* hexagonal ZnIn2S4 (No. 164), holes in the valence band: r2SCAN with spin–orbit coupling (remark: The undoped crystal's own electrons and holes change the coefficient by 10 μV/K or more up to 10¹⁹ per cm³ at 600 K and up to 10²⁰ at 900 K, and the second set's often at heavier doping and lower temperature too. Those values, of which some even have their sign reversed, hang on the gap, and on giving electrons and holes the same relaxation time. r2SCAN usually makes a gap too narrow. HSE06 gives these bands a gap of 1.00 eV) Seebeck coefficient α for a doping density of 1e+18/cm³ at 900 K -217 μV/K, Seebeck coefficient α for a doping density of 1e+20/cm³ at 900 K 345 μV/K, Seebeck coefficient α for a doping density of 1e+21/cm³ at 900 K 164 μV/K
* cubic Ba2SmOsO6 (No. 225): r2SCAN size of the O NMR quadrupolar coupling CQ 2.73 MHz, highest pure quadrupole resonance frequency of oxygen 0.819 MHz
* rhombohedral Sr3Mn2O6 (No. 167): r2SCAN+U and HSE06 centre of the most intense infrared absorption band 458 cm^-1, highest infrared intensity among the vibrational modes 1348 km/mol, IR intensity summed over all modes 7901 km/mol, highest polar LO phonon frequency 627 cm^-1
* IrRhCdIn (F-43m): PET-OMat-S (machine-learned potential) polycrystalline shear modulus in the Voigt-Reuss-Hill approximation 62.86 GPa, aggregate Young's modulus Y (VRH) 166.1 GPa, second-order elastic constant C11 207.9 GPa, second-order elastic constant C12 128.7 GPa, second-order elastic constant C44 85.62 GPa, Poisson's ratio (Voigt–Reuss–Hill average) 0.322
* tetragonal ordered Hf0.5Ti0.5GeO4 (No. 119): r2SCAN energy above the hull (EAH) 110 meV per atom, E_coh 6.05 eV/atom, crystal density 6.25 g/cc, formation energy per atom including spin-orbit coupling -2.588 eV/atom
* tetragonal NaBH4 (No. 137), Cu_i: r2SCAN with HSE06 band edges (remark: further charges may be stable) (+3/+2) CTL above the VBM 0.74 eV, (+3/+2) CTL below the CBM 6.88 eV, (+2/+1) CTL above the VBM 0.94 eV, (+2/+1) CTL below the CBM 6.68 eV
* zinc-blende ZnS (F-43m), Al on Zn's site next to Al on Zn's site: HSE06 (remark: shallow levels aren't counted) most positive stable charge state 2 e, most negative stable charge state 0 e
* orthorhombic La3GaOS5 (No. 62): HSE06 ion-clamped dielectric constant 6.06, index of refraction (n) 2.46, birefringence 0.033, reflectance in the transparent region below the gap 0.178, electronic polarizability αe 33.0 Å³ per formula unit
* rhombohedral CdIn4P4Se (No. 160): r2SCAN+rVV10 and r2SCAN electron–LO-phonon coupling constant αe 0.149, conduction-band polaron binding energy 5.5 meV, conduction-band polaron mass 0.080 m0, hole Fröhlich parameter αh 0.407, polaron binding energy Ep (holes) 15 meV, polaron mass for holes 0.72 m0
* Ti5P3 (P63/mcm): r2SCAN highest phonon frequency ω_max 427 cm^-1, mean vibrational frequency 261 cm^-1, Debye temp. (from avg. phonon frequency) 500 K, largest frequency gap in the phonon band structure 0 cm^-1, vibrational zero-point energy 48.5 meV per atom, specific heat at constant volume at 298 K 0.521 kJ/(kg K)
* LaMg2PtIn (I4mm): r2SCAN bulk modulus B0 64 GPa
* monoclinic AgIn(SeO4)2 (No. 12): r2SCAN cell volume per atom 14.6 Å^3/atom
* orthorhombic Ba2MgAs2 (No. 36), at 600 K: r2SCAN+rVV10 a-axis lattice thermal conductivity 1.4 W/(m·K), LTC along the b-axis 0.75 W/(m·K), c-axis phonon thermal conductivity kph 1.0 W/(m·K)
* R-3m Ba3V2O8(01-12) on I-42d CuGaS2(101): r2SCAN+rVV10 work of separation (WoS) 0.829 J m-2, shortest nearest-neighbour distance across the interface 1.86 Å, dipole potential step across the interface -1.83 eV
* I4/mmm In(101) on R-3c Zr3O(0001): r2SCAN+rVV10 work of separation (WoS) 3.11 J m-2, shortest nearest-neighbour distance across the interface 3.11 Å, contact potential Vc -0.415 eV
* monoclinic Dy3FeGe3 (No. 12): r2SCAN+rVV10 E_f -0.83 eV/atom
* CoGa5 (I4/mcm), (001) surface, ending in Ga over 2 Ga: r2SCAN work function Φ 4.97 eV
* monoclinic SiO2 (No. 14): PBEsol electron effective mass 0.57 m0; vs measured: SiO2 (amorphous): electron mass = 0.5 m_e (film, tunnelling effective mass, thermally grown thin oxide, Fowler-Nordheim tunnelling)
* monoclinic C6H6N2S (No. 14): r2SCAN+rVV10 electron effective mass at 7° from the a axis 12 m0, conduction-band effective mass along b 22 m0, electron mass 7° off the ab-plane normal 44 m0
* orthorhombic W2MoSi6 (No. 69): PET-OMAD-S (machine-learned potential) lowest optical phonon frequency at Γ (imaginary shown as negative) 140.6 cm^-1
* triclinic LiAuF5 (No. 2): r2SCAN shifted to the HSE06 gap long-wavelength refractive index 1.69, ion-clamped dielectric constant 2.86, optical constant n at 589 nm 1.74, long-wavelength refractive-index anisotropy 0.053, birefringence (λ = 589 nm) 0.053, Abbe coefficient 20
* C15H11ClN2O3 (P-1): HSE06 computed Eg^dir 4.29 eV, computed energy gap including spin-orbit interaction 4.29 eV
* In3AlPAs3 (R3m), +3% uniaxial strain along [1-100], other dimensions held: r2SCAN lowest optical phonon frequency at Γ (imaginary shown as negative) 39.35 cm^-1
* triclinic Li4WO5 (No. 2), vanadium at the Li position, site 2i at 0.07 0.19 0.7: r2SCAN with HSE06 band edges (remark: further charges may be stable) zero-phonon line energy E_ZPL for capture of an electron by the defect with charge +3 2.57 eV, relaxation energy E_rel (electron capture, initial charge +3) 1.08 eV, avg. phonon energy (e⁻ capture at q = +3) 70 meV, Huang–Rhys factor (lower bound) for electron capture in the +3 charge state 15.4, classical CC-diagram barrier to nonradiative electron trapping by a defect of charge +3 0.52 eV, emission maximum assuming radiative electron capture by a center of charge +3 1.49 eV